Simulation summary

rVV10 run on TaMo2S6 (space group Cm), isolated sheet, layer count 2 finished: cleavage energy = 0.52 J m-2
PET-OMat-S+D3(BJ) (machine-learned potential) run on HfS2 (space group R-3m), isolated sheet, layer count 2 finished: cleavage energy = 0.42 J m-2
rev-vdW-DF2 run on PbZnO2 (space group P4mm), isolated sheet, layer count 2 finished: cleavage energy = 0.27 J m-2
rVV10 run on CoTeBr (space group Pmmn), isolated sheet, thickness 1 layer finished: cleavage energy = 0.40 J m-2
PBEsol+D3(BJ) run on AsSeCl (space group P21/m), isolated sheet, thickness 1 layer finished: cleavage energy = 0.42 J m-2
r2SCAN+D3(BJ) run on HfZrTiS6 (space group Cm), sheet, 2 layers finished: cleavage energy = 0.37 J m-2
PET-OMAD-S+D3(BJ) (machine-learned potential) run on In4Se3S (space group P2/m), isolated sheet, layer count 2 finished: cleavage energy = 0.52 J m-2
r2SCAN+D3(BJ) run on HfTiS2Se2 (space group Pm), isolated sheet, thickness 1 layer finished: cleavage energy = 0.34 J m-2
rVV10 run on Ti2MnTe6 (space group C2/m), isolated sheet, layer count 2 finished: cleavage energy = 0.47 J m-2
rVV10 run on PbZnSeTe (space group P3m1), sheet, 2 layers finished: cleavage energy = 0.36 J m-2
DFT (LDA) run on BSe (space group P-3m1), isolated sheet, layer count 2 finished: cleavage energy = 0.12 J m-2
rVV10 run on ScTeSe4 (space group C2/m), isolated sheet, thickness 1 layer finished: cleavage energy = 0.45 J m-2
rVV10 run on NpO2F2 (space group R-3m), isolated sheet, layer count 2 finished: cleavage energy = 0.25 J m-2
r2SCAN+D3(BJ) run on SnTaVS6 (space group Cm), isolated sheet, layer count 2 finished: cleavage energy = 0.38 J m-2
r2SCAN+rVV10 run on Ga2TeSe (space group C2/m), isolated sheet, thickness 1 layer finished: cleavage energy = 0.23 J m-2